First-principles data

formula & symmetry & method & result \\
\hline
CuAgAuAl & F-43m & r²SCAN & imaginary part of the dielectric constant due to interband transitions at 0.5 eV 48; imaginary part of the dielectric constant due to interband transitions at 0.75 eV 9.7; imaginary part of the dielectric constant due to interband transitions at 1 eV 3.8; imaginary part of the dielectric constant due to interband transitions at 1.25 eV 1.9; imaginary part of the dielectric constant due to interband transitions at 1.5 eV 1.1; imaginary part of the dielectric constant due to interband transitions at 2 eV 0.59 \\
YAsSe & Pnma & r²SCAN & imaginary part of the dielectric constant due to interband transitions at 3 eV 7.5; imaginary part of the dielectric constant due to interband transitions at 5 eV 10 \\
HfV$_{4}$In & F-43m & r²SCAN & imaginary part of the dielectric constant due to interband transitions at 0.5 eV 70; imaginary part of the dielectric constant due to interband transitions at 0.75 eV 56; imaginary part of the dielectric constant due to interband transitions at 1 eV 46; imaginary part of the dielectric constant due to interband transitions at 1.25 eV 34; imaginary part of the dielectric constant due to interband transitions at 1.5 eV 32; imaginary part of the dielectric constant due to interband transitions at 2 eV 25 \\
Nb$_{5}$Ir & Cmmm & r²SCAN & imaginary part of the dielectric constant due to interband transitions at 0.5 eV 106; imaginary part of the dielectric constant due to interband transitions at 0.75 eV 70; imaginary part of the dielectric constant due to interband transitions at 1 eV 55; imaginary part of the dielectric constant due to interband transitions at 1.25 eV 48; imaginary part of the dielectric constant due to interband transitions at 1.5 eV 45; imaginary part of the dielectric constant due to interband transitions at 2 eV 31 \\
Ag$_{5}$Au$_{2}$Zn$_{4}$ & C2/m & r²SCAN & imaginary part of the dielectric constant due to interband transitions at 0.5 eV 112; imaginary part of the dielectric constant due to interband transitions at 0.75 eV 48; imaginary part of the dielectric constant due to interband transitions at 1 eV 28; imaginary part of the dielectric constant due to interband transitions at 1.25 eV 21; imaginary part of the dielectric constant due to interband transitions at 1.5 eV 10; imaginary part of the dielectric constant due to interband transitions at 2 eV 5.4 \\
Zr$_{6}$InBi$_{2}$ & P-62m & r²SCAN & imaginary part of the dielectric constant due to interband transitions at 0.5 eV 39; imaginary part of the dielectric constant due to interband transitions at 0.75 eV 34; imaginary part of the dielectric constant due to interband transitions at 1 eV 33; imaginary part of the dielectric constant due to interband transitions at 1.25 eV 33; imaginary part of the dielectric constant due to interband transitions at 1.5 eV 32; imaginary part of the dielectric constant due to interband transitions at 2 eV 17 \\
CaZnGe & P63/mmc & r²SCAN & imaginary part of the dielectric constant due to interband transitions at 0.5 eV 12; imaginary part of the dielectric constant due to interband transitions at 0.75 eV 16; imaginary part of the dielectric constant due to interband transitions at 1 eV 15; imaginary part of the dielectric constant due to interband transitions at 1.25 eV 5.3; imaginary part of the dielectric constant due to interband transitions at 1.5 eV 7.3; imaginary part of the dielectric constant due to interband transitions at 2 eV 21 \\
LaIr$_{2}$B$_{2}$C & I4/mmm & r²SCAN & imaginary part of the dielectric constant due to interband transitions at 3 eV 17; imaginary part of the dielectric constant due to interband transitions at 5 eV 7.9 \\
BaMg$_{2}$AuIn & I4mm & r²SCAN & imaginary part of the dielectric constant due to interband transitions at 3 eV 4.4; imaginary part of the dielectric constant due to interband transitions at 5 eV 4.1 \\
CuSi & Pnma & r²SCAN & imaginary part of the dielectric constant due to interband transitions at 0.5 eV 62; imaginary part of the dielectric constant due to interband transitions at 0.75 eV 33; imaginary part of the dielectric constant due to interband transitions at 1 eV 25; imaginary part of the dielectric constant due to interband transitions at 1.25 eV 21; imaginary part of the dielectric constant due to interband transitions at 1.5 eV 25; imaginary part of the dielectric constant due to interband transitions at 2 eV 32 \\
Zr$_{2}$GeTe & R3m & r²SCAN & imaginary part of the dielectric constant due to interband transitions at 3 eV 14; imaginary part of the dielectric constant due to interband transitions at 5 eV 7.9 \\
Ti$_{2}$NbMo$_{3}$ & Imma & r²SCAN & imaginary part of the dielectric constant due to interband transitions at 3 eV 19; imaginary part of the dielectric constant due to interband transitions at 5 eV 15 \\
Sr$_{3}$Pd$_{3}$Ga$_{8}$ & Immm & r²SCAN & imaginary part of the dielectric constant due to interband transitions at 3 eV 14; imaginary part of the dielectric constant due to interband transitions at 5 eV 5.7 \\
Hf2ZnC & R3m & r²SCAN & imaginary part of the dielectric constant due to interband transitions at 3 eV 8.3; imaginary part of the dielectric constant due to interband transitions at 5 eV 7.2 \\
Mg$_{4}$Rh$_{2}$Ag & R-3m & r²SCAN & imaginary part of the dielectric constant due to interband transitions at 3 eV 9.3; imaginary part of the dielectric constant due to interband transitions at 5 eV 2.7 \\
ScHfRh & P4/nmm & r²SCAN & imaginary part of the dielectric constant due to interband transitions at 0.5 eV 64; imaginary part of the dielectric constant due to interband transitions at 0.75 eV 39; imaginary part of the dielectric constant due to interband transitions at 1 eV 30; imaginary part of the dielectric constant due to interband transitions at 1.25 eV 24; imaginary part of the dielectric constant due to interband transitions at 1.5 eV 21; imaginary part of the dielectric constant due to interband transitions at 2 eV 19 \\
Nb2CuZn & P4/mmm & r²SCAN & imaginary part of the dielectric constant due to interband transitions at 0.5 eV 55; imaginary part of the dielectric constant due to interband transitions at 0.75 eV 36; imaginary part of the dielectric constant due to interband transitions at 1 eV 28; imaginary part of the dielectric constant due to interband transitions at 1.25 eV 20; imaginary part of the dielectric constant due to interband transitions at 1.5 eV 17; imaginary part of the dielectric constant due to interband transitions at 2 eV 18 \\
NiCu$_{3}$Al$_{2}$ & Cmmm & r²SCAN & imaginary part of the dielectric constant due to interband transitions at 3 eV 11; imaginary part of the dielectric constant due to interband transitions at 5 eV 8.6 \\
Y$_{2}$ScTe$_{3}$ & Immm & r2SCAN+rVV10 & imaginary part of the dielectric constant due to interband transitions at 0.5 eV 32; imaginary part of the dielectric constant due to interband transitions at 0.75 eV 7.7; imaginary part of the dielectric constant due to interband transitions at 1 eV 4.6; imaginary part of the dielectric constant due to interband transitions at 1.25 eV 4.1; imaginary part of the dielectric constant due to interband transitions at 1.5 eV 4.4; imaginary part of the dielectric constant due to interband transitions at 2 eV 2.4 \\
Sr$_{2}$ZnGa$_{4}$Ge$_{3}$ & P-4m2 & r²SCAN & imaginary part of the dielectric constant due to interband transitions at 0.5 eV 45; imaginary part of the dielectric constant due to interband transitions at 0.75 eV 28; imaginary part of the dielectric constant due to interband transitions at 1 eV 32; imaginary part of the dielectric constant due to interband transitions at 1.25 eV 27; imaginary part of the dielectric constant due to interband transitions at 1.5 eV 27; imaginary part of the dielectric constant due to interband transitions at 2 eV 27 \\
Ag$_{4}$Al$_{3}$ & P-1 & r²SCAN & imaginary part of the dielectric constant due to interband transitions at 0.5 eV 61; imaginary part of the dielectric constant due to interband transitions at 0.75 eV 58; imaginary part of the dielectric constant due to interband transitions at 1 eV 46; imaginary part of the dielectric constant due to interband transitions at 1.25 eV 37; imaginary part of the dielectric constant due to interband transitions at 1.5 eV 32; imaginary part of the dielectric constant due to interband transitions at 2 eV 20 \\
Pd$_{7}$SnP$_{2}$ & I4/mmm & r²SCAN & imaginary part of the dielectric constant due to interband transitions at 0.5 eV 36; imaginary part of the dielectric constant due to interband transitions at 0.75 eV 34; imaginary part of the dielectric constant due to interband transitions at 1 eV 48; imaginary part of the dielectric constant due to interband transitions at 1.25 eV 29; imaginary part of the dielectric constant due to interband transitions at 1.5 eV 25; imaginary part of the dielectric constant due to interband transitions at 2 eV 16 \\
CaZn$_{3}$In & Cmme & r²SCAN & imaginary part of the dielectric constant due to interband transitions at 3 eV 14; imaginary part of the dielectric constant due to interband transitions at 5 eV 4.2 \\
AcCd$_{5}$ & P6/mmm & r²SCAN & imaginary part of the dielectric constant due to interband transitions at 0.5 eV 51; imaginary part of the dielectric constant due to interband transitions at 0.75 eV 33; imaginary part of the dielectric constant due to interband transitions at 1 eV 40; imaginary part of the dielectric constant due to interband transitions at 1.25 eV 43; imaginary part of the dielectric constant due to interband transitions at 1.5 eV 37; imaginary part of the dielectric constant due to interband transitions at 2 eV 30 \\